formula  symmetry  theory  result
ordered Ge0.1Sn0.9  R3m, No. 160  DFT (PBEsol)  volume of the unit cell (hexagonal axes) 1011 Å³; number of atoms in the cell 30
B4N3Sb  Pmm2, No. 25  DFT-LDA  cell volume (8 atoms) 103.9 Å³
Ag2Cu7Sn2Bi  P3m1, No. 156  SevenNet-0 (machine-learned potential)  unit-cell volume (Z = 1) 196.1 Å³
HfTiTe4  P2/c, No. 13  rVV10  unit cell volume 355.9 Å³; number of formula units Z 2
FePd2Pt  Pmmm, No. 47  PET-OMat-S (machine-learned potential)  unit-cell volume (4 atoms) 56.65 Å³
GaF3  R-3c, No. 167  r2SCAN-L  cell volume (hexagonal axes, Z = 6) 281.0 Å³
LaOF  F-43m, No. 216  PET-OMat-S (machine-learned potential)  conventional cell volume 191.6 Å³; number of atoms in the cell 12; volume per atom 15.96 Å³
ordered Ba0.5Sr4.5Be2TiN6  P4/nmm, No. 129  DFT (r2SCAN)  unit cell volume 938.6 Å³; number of atoms in the cell 56